1. monoclinic molybdenum trioxide (Pc, #7), hole transport: HSE06 + spin-orbit coupling Seebeck coefficient (1e+18 cm⁻³ doping, 600 K) 828 μV K⁻¹, Seebeck coefficient (1e+19 cm⁻³ doping, 600 K) 630 μV K⁻¹, Seebeck coefficient (1e+20 cm⁻³ doping, 600 K) 432 μV K⁻¹, Seebeck coefficient (1e+21 cm⁻³ doping, 600 K) 240 μV K⁻¹
2. rhombohedral GaGeS (R-3m, #166): r2SCAN + spin-orbit coupling (remark: The undoped crystal's own electrons and holes change the coefficient by 10 μV/K or more up to 10¹⁸ per cm³ at 600 K and up to 10¹⁹ at 900 K, and the second set's often at heavier doping and lower temperature too. Those values, of which some even have their sign reversed, hang on the gap, and on giving electrons and holes the same relaxation time. r2SCAN usually makes a gap too narrow. HSE06 gives these bands a gap of 0.67 eV) intrinsic thermopower at room temperature with a scattering rate proportional to the density of states -485 μV K⁻¹, intrinsic thermopower at 600 K with a scattering rate proportional to the density of states -263 μV K⁻¹, intrinsic thermopower at 900 K with a scattering rate proportional to the density of states -184 μV K⁻¹
3. orthorhombic Ca2MgPAs (Cmc21, #36): r2SCAN meta-GGA (remark: without LO-TO splitting) highest phonon wavenumber at q = 0 (without LO–TO splitting) 351 cm^-1
4. karrooite (MgTi2O5) (Cmcm), +1.6% biaxial strain in the (010) plane: DFT (PBEsol) theoretical energy band gap 2.75 eV; vs measured: unstrained MgTi2O5 (pseudobrookite, Cmcm): band gap = 3.4 eV
5. tetragonal W4AlB (I422, #97): SCAN+rVV10 average volume per atom 13.5 A^3/atom
6. monoclinic Zr5Zn2 (C2/c, #15): r2SCAN meta-GGA worst-axis ρ0λ 39.8 ×10⁻¹⁶ Ω m²
7. monoclinic Ti8Mo2Mn (C2/m, #12): r2SCAN meta-GGA Mn quadrupolar coupling constant CQ (absolute value) 3.70 MHz, Mn NQR frequency ν_NQR (highest line) 1.04 MHz
8. tetragonal Sn5SbTe4 (I4/mmm, #139): r2SCAN+rVV10 worst-axis ρ0λ 58.3 ×10⁻¹⁶ Ω m²
9. tetragonal TiZrGe2As2 (P4mm, #99): HSE06 hybrid DFT lowest optical-branch frequency at the BZ center (negative for an imaginary mode) 100.9 cm^-1
10. hexagonal LaPt2 (P6/mmm, #191): r2SCAN meta-GGA ħω_p 3.86 eV, root-mean-square Fermi velocity 3.52 ×10⁵ m/s, bulk resistivity × electron mean free path 13.9 ×10⁻¹⁶ Ω m², lowest Drude plasma frequency 3.54 eV, highest plasma frequency ωp in any direction 4.00 eV, electrical resistivity times electron mean free path (ρ·λ) for transport along the best axis 11.9 ×10⁻¹⁶ Ω m²
11. hexagonal Ta2CAs (P63/mmc, #194): r2SCAN meta-GGA lightness (L*) 78, a* (CIELAB colour) 0.00, CIELAB yellow-blue coordinate b* 6, C*ab 6
12. tetragonal MnCo5 (P4/mmm, #123), (110) surface, t_film = 10.3 Å: DFT (PBEsol) (remark: doubtful) workfunction 4.77 eV
13. orthorhombic SrNiAs2 (Cmcm, #63): G₀W₀@r2SCAN inelastic lifetime τ of 2 eV electrons in the G0W0 approximation 7.2 fs, single-shot GW inelastic MFP of excited electrons at 2 eV 4.0 nm, single-shot GW inelastic MFP of excited electrons at 5 eV 1.8 nm, inelastic lifetime τ of 2 eV holes in the G0W0 approximation 4.7 fs, G0W0 hole inelastic mean free path at 2 eV 0.6 nm
14. trigonal CuPtAsO6 (P-31c, #163): HSE06 hybrid DFT theoretical energy band gap 0.00 eV
15. tetragonal InGaBi2 (I-42d, #122), (110) surface: DFT (PBEsol) surface formation energy 0.36 J/m2
16. orthorhombic Mg4HgCd2ZnSb16 (I222, #23), temperature: 600, bands: hse06, carriers: holes, doping: 19: strained cells' stresses (r2SCAN+rVV10) longitudinal modulus used as AMSET input 55 GPa